formula & symmetry & theory & result \\
\hline
Hf2TcIn & P4/mmm & r²SCAN & cell volume 77.48 Å³; number of atoms in the cell 4 \\
Sn5Ge4Pb3 & #8 & HSE & unit cell volume (24 atoms) 773.9 Å³ \\
Ni3Pt2La & #191 & GGA-PBEsol & unit cell volume (Z = 1) 94.53 Å³ \\
Co2Si-type distrontium germanide & - & r²SCAN & cell volume 403.8 Å³; number of atoms in the cell 12 \\
MoSSe & P-3m1 & PET-OMat-S+D3(BJ) (machine-learned potential) & cell volume 111.5 Å³; number of formula units Z 2 \\
Nowotny–Juza CdLiP & - & rVV10 & unit cell volume (Z = 4) 233.4 Å³ \\
ScAgSe2 & #166 & r²SCAN+SOC & cell volume V (hexagonal axes) 316.5 Å³; number of formula units Z 3; volume per atom 26.38 Å³ \\
GeSb2I2 & #166 & r²SCAN+rVV10 & unit cell volume (hexagonal axes, 15 atoms) 533.4 Å³ \\
V2FeCd2O8 & #64 & PBE+U & volume of the conventional unit cell 699.9 Å³; number of atoms in the cell 52 \\
SnAl2 & Immm & GGA-PBE & cell volume V 124.8 Å³; number of atoms in the cell 6 \\
Ga3Sr2Ba & #2 & PET-OMAD-S (machine-learned potential) & unit-cell volume 419.0 Å³; number of formula units Z 2 \\
In2Cu2NiAuZr2 & #115 & PET-OMat-S (machine-learned potential) & conventional cell volume 137.7 Å³; number of formula units Z 1; volume per atom 17.21 Å³ \\
Cd4ZnS2Te3 & #160 & r²SCAN & conventional cell volume (hexagonal axes, 30 atoms) 892.8 Å³ \\
InPd3 & #221 & r²SCAN-L & cell volume 65.44 Å³; number of formula units Z 1; volume per atom 16.36 Å³ \\
VTaZr2Ge2 & #71 & HSE & conventional cell volume 210.8 Å³; number of atoms in the cell 12 \\
AlGaCu & #166 & r²SCAN & unit cell volume (hexagonal axes, 18 atoms) 282.2 Å³; volume per atom 15.68 Å³ \\
InAlSb2 & P3m1 & MACE-MPA-0 (machine-learned potential) & unit-cell volume 131.9 Å³; number of atoms in the cell 4; volume per atom 32.97 Å³ \\
Ni3VSe4 & #111 & PET-OMat-S (machine-learned potential) & cell volume 156.1 Å³; number of atoms in the cell 8 \\
Al4CuW & #139 & PET-MAD-S 1.6 (machine-learned potential) & conventional cell volume 211.0 Å³; number of formula units Z 2 \\
C13H6S12 & #2 & HSE06+D3 & unit-cell volume (Z = 2) 987.1 Å³; volume per atom 15.92 Å³ \\
PbCs4Cl6 & #167 & GGA-PBE & unit cell volume (hexagonal axes) 2641 Å³; number of formula units Z 6 \\
CuTaHf & #123 & HSE12+SOC & cell volume V (Z = 2) 105.4 Å³ \\
Ga4IrRhSr2 & #38 & r²SCAN & volume of the unit cell 341.9 Å³; number of formula units Z 2; volume per atom 21.37 Å³ \\
Ge3P4 & #176 & GGA-PBE & unit-cell volume 339.1 Å³; number of formula units Z 2 \\